{"formula": "Rb2IrF6", "sg": "P-3m1", "xc": "r²SCAN", "rms displacement of Rb along c at 298 K [Å]": 0.146, "square root of the mean-square displacement (MSD) of Rb along an axis normal to c at 298 K [Å]": 0.135, "rms displacement of Ir along c at 298 K [Å]": 0.115, "square root of the mean-square displacement (MSD) of Ir along an axis normal to c at 298 K [Å]": 0.106, "rms displacement of F along c at 298 K [Å]": 0.156, "square root of the mean-square displacement (MSD) of F along an axis normal to c at 298 K [Å]": 0.149}
{"formula": "Mg2Ga2Se5", "sg": "P-3m1", "xc": "r²SCAN+rVV10", "rms displacement of Mg along c at 298 K [Å]": 0.120, "square root of the mean-square displacement (MSD) of Mg along an axis normal to c at 298 K [Å]": 0.117, "rms displacement of Ga along c at 298 K [Å]": 0.108, "square root of the mean-square displacement (MSD) of Ga along an axis normal to c at 298 K [Å]": 0.104, "rms displacement of Se along c at 298 K [Å]": 0.103, "square root of the mean-square displacement (MSD) of Se along an axis normal to c at 298 K [Å]": 0.104}
{"formula": "MgH4S2I2", "sg": "Cmm2", "xc": "r²SCAN+rVV10", "root mean square displacement (RMSD) of Mg along the crystallographic a axis at 298 K [Å]": 0.160, "root mean square displacement (RMSD) of Mg along the crystallographic b axis at 298 K [Å]": 0.160, "rms displacement of Mg along c at 298 K [Å]": 0.140, "root mean square displacement (RMSD) of H along the crystallographic a axis at 298 K [Å]": 0.268, "root mean square displacement (RMSD) of H along the crystallographic b axis at 298 K [Å]": 0.291, "rms displacement of H along c at 298 K [Å]": 0.313}
{"formula": "TbMgNi", "sg": "Cmcm", "xc": "r²SCAN", "root mean square displacement (RMSD) of Ni along the crystallographic a axis at 298 K [Å]": 0.106, "root mean square displacement (RMSD) of Ni along the crystallographic b axis at 298 K [Å]": 0.113, "rms displacement of Ni along c at 298 K [Å]": 0.098}
{"formula": "KIn(TeO3)2", "sg": "Pnma", "xc": "r²SCAN", "root mean square displacement (RMSD) of K along the crystallographic a axis at 298 K [Å]": 0.124, "root mean square displacement (RMSD) of K along the crystallographic b axis at 298 K [Å]": 0.117, "rms displacement of K along c at 298 K [Å]": 0.134, "root mean square displacement (RMSD) of In along the crystallographic a axis at 298 K [Å]": 0.089, "root mean square displacement (RMSD) of In along the crystallographic b axis at 298 K [Å]": 0.076, "rms displacement of In along c at 298 K [Å]": 0.090}
{"formula": "β-chromium arsenate", "xc": "r²SCAN+U", "root mean square displacement (RMSD) of O along the crystallographic a axis at 298 K [Å]": 0.081, "root mean square displacement (RMSD) of O along the crystallographic b axis at 298 K [Å]": 0.073, "rms displacement of O along c at 298 K [Å]": 0.080}
{"formula": "K3VO(CO3)(O2)2", "sg": "Cm", "xc": "r²SCAN", "root mean square displacement (RMSD) of K along the crystallographic a axis at 298 K [Å]": 0.164, "root mean square displacement (RMSD) of K along the crystallographic b axis at 298 K [Å]": 0.134, "rms displacement of K along c at 298 K [Å]": 0.136, "root mean square displacement (RMSD) of V along the crystallographic a axis at 298 K [Å]": 0.114, "root mean square displacement (RMSD) of V along the crystallographic b axis at 298 K [Å]": 0.115, "rms displacement of V along c at 298 K [Å]": 0.107}
{"formula": "zinc gallium selenide", "sg": "P-42m", "xc": "r²SCAN", "rms displacement of Zn along c at 298 K [Å]": 0.106, "square root of the mean-square displacement (MSD) of Zn along an axis normal to c at 298 K [Å]": 0.113, "rms displacement of Ga along c at 298 K [Å]": 0.105, "square root of the mean-square displacement (MSD) of Ga along an axis normal to c at 298 K [Å]": 0.098, "rms displacement of Se along c at 298 K [Å]": 0.098, "square root of the mean-square displacement (MSD) of Se along an axis normal to c at 298 K [Å]": 0.099}
{"formula": "Sr2YPtO6", "sg": "P2_1/c", "xc": "r²SCAN", "root mean square displacement (RMSD) of Pt along the crystallographic a axis at 298 K [Å]": 0.052, "root mean square displacement (RMSD) of Pt along the crystallographic b axis at 298 K [Å]": 0.053, "rms displacement of Pt along c at 298 K [Å]": 0.052, "root mean square displacement (RMSD) of O along the crystallographic a axis at 298 K [Å]": 0.090, "root mean square displacement (RMSD) of O along the crystallographic b axis at 298 K [Å]": 0.093, "rms displacement of O along c at 298 K [Å]": 0.091}
{"formula": "barium indate", "sg": "C2/m", "xc": "r²SCAN", "root mean square displacement (RMSD) of Ba along the crystallographic a axis at 298 K [Å]": 0.094, "root mean square displacement (RMSD) of Ba along the crystallographic b axis at 298 K [Å]": 0.095, "rms displacement of Ba along c at 298 K [Å]": 0.101, "root mean square displacement (RMSD) of In along the crystallographic a axis at 298 K [Å]": 0.072, "root mean square displacement (RMSD) of In along the crystallographic b axis at 298 K [Å]": 0.070, "rms displacement of In along c at 298 K [Å]": 0.086}
{"formula": "In3CrO6", "sg": "R-3", "xc": "r²SCAN+U", "rms displacement of In along c at 298 K [Å]": 0.064, "square root of the mean-square displacement (MSD) of In along an axis normal to c at 298 K [Å]": 0.061, "rms displacement of Cr along c at 298 K [Å]": 0.059, "square root of the mean-square displacement (MSD) of Cr along an axis normal to c at 298 K [Å]": 0.057, "rms displacement of O along c at 298 K [Å]": 0.075, "square root of the mean-square displacement (MSD) of O along an axis normal to c at 298 K [Å]": 0.072}
{"formula": "Sr6YRh(BO3)6", "sg": "R-3", "xc": "r²SCAN", "rms displacement of B along c at 298 K [Å]": 0.073, "square root of the mean-square displacement (MSD) of B along an axis normal to c at 298 K [Å]": 0.078, "rms displacement of O along c at 298 K [Å]": 0.084, "square root of the mean-square displacement (MSD) of O along an axis normal to c at 298 K [Å]": 0.095}
{"formula": "NiAs-type magnesium telluride", "sg": "P6_3/mmc", "xc": "r²SCAN+rVV10", "rms displacement of Mg along c at 298 K [Å]": 0.114, "square root of the mean-square displacement (MSD) of Mg along an axis normal to c at 298 K [Å]": 0.127, "rms displacement of Te along c at 298 K [Å]": 0.103, "square root of the mean-square displacement (MSD) of Te along an axis normal to c at 298 K [Å]": 0.096}
{"formula": "SrV2(P2O7)2", "sg": "P-1", "xc": "r²SCAN+U", "root mean square displacement (RMSD) of P along the crystallographic a axis at 298 K [Å]": 0.069, "root mean square displacement (RMSD) of P along the crystallographic b axis at 298 K [Å]": 0.068, "rms displacement of P along c at 298 K [Å]": 0.074, "root mean square displacement (RMSD) of O along the crystallographic a axis at 298 K [Å]": 0.095, "root mean square displacement (RMSD) of O along the crystallographic b axis at 298 K [Å]": 0.097, "rms displacement of O along c at 298 K [Å]": 0.099}
{"formula": "Na5Er4Si4O16F", "sg": "I-4", "xc": "r²SCAN", "rms displacement of O along c at 298 K [Å]": 0.088, "square root of the mean-square displacement (MSD) of O along an axis normal to c at 298 K [Å]": 0.086, "rms displacement of F along c at 298 K [Å]": 0.111, "square root of the mean-square displacement (MSD) of F along an axis normal to c at 298 K [Å]": 0.092}
{"formula": "yttrium niobate", "sg": "I4_1/amd", "xc": "r²SCAN", "rms displacement of Y along c at 298 K [Å]": 0.074, "square root of the mean-square displacement (MSD) of Y along an axis normal to c at 298 K [Å]": 0.075, "rms displacement of Nb along c at 298 K [Å]": 0.063, "square root of the mean-square displacement (MSD) of Nb along an axis normal to c at 298 K [Å]": 0.074, "rms displacement of O along c at 298 K [Å]": 0.102, "square root of the mean-square displacement (MSD) of O along an axis normal to c at 298 K [Å]": 0.109}